DFT results

We ran DFT-PBEsol on zinc blende CdTe in No. 216 and found that its formation energy is -0.37 eV per atom. In experiments on it, the formation enthalpy is -100 kJ/mol, or -0.52 eV/atom (β).
We ran DFT-r2SCAN on Y3Ir2PdSn3 in P-62m and found that its formation energy is -0.92 eV per atom.
We ran DFT-r2SCAN on Cd(HF)(AsF₆)₂ in No. 14 and found that its formation energy is -2.26 eV per atom.
We ran r2SCAN+rVV10 on Li₈SnO₆ in No. 148 and found that its formation energy is -2.07 eV per atom.
We ran DFT-r2SCAN on Nb3Ag in Pm-3m and found that its formation energy is 0.27 eV per atom.
When LuHg₂F₇ in No. 44 is calculated with DFT-r2SCAN, the formation energy is -2.62 eV per atom.
We ran DFT-HSE06 on RbF3 in R-3m and found that its formation energy is -1.32 eV per atom.
We ran DFT-r2SCAN on TiMo₂B₆ in No. 166 and found that its formation energy is -0.59 eV per atom.